First-principles data

## Ba2La2O2S3 (C2/m)
TM results
cell volume: 456.5 Å³
number of atoms in the cell: 18